Computed values

We ran RPBE on the (131) surface of ScIr5 in Cmmm (remark: on (131), C next to Ir, O to Ir and Sc) and found that its DFT-RPBE CO₂ dissociation barrier relative to the adsorbed molecule is 0.59 eV, its DFT-RPBE energy of side-by-side CO₂ dissociation products is -1.42 eV and its transition-state energy ETS for dissociative adsorption of CO₂ with the RPBE functional is -0.02 eV.